compound & symmetry & case & functional & volume per atom [Å³ per atom] \\
\hline
HfMnAu4 & P4/mmm & at 16 GPa & HSE06 & 16.3 \\